First-principles data

We ran r2SCAN on tetragonal Ti-Pt-Be compound TiPt5Be4 [No. 123] and found that its nearest-neighbour bond length d(Pt–Be) is 2.43 angstrom and its nearest-neighbour bond length d(Ti–Pt) is 2.79 angstrom. We ran r2SCAN on cubic potassium lithium uranium sulfide (KLi3U4S12) [No. 204] and found that its nearest-neighbour bond length d(Li–S) is 2.60 angstrom, its nearest-neighbour bond length d(U–S) is 2.61 angstrom and its nearest-neighbour bond length d(K–S) is 3.51 angstrom.